Computed values

PBEsol gives rock-salt RbCl a compression modulus of 17 GPa. Measurements on it find a bulk modulus of 16 GPa (cubic, polycrystal, 293 K).
PBEsol gives zinc-blende BP (#216) a compression modulus of 169 GPa. Experiment gives BP (F-43m) a bulk modulus of 169 GPa.